Calculated properties

## Rb3BS3 [P21/c]
HSE results
theoretical bandgap energy: 3.70 eV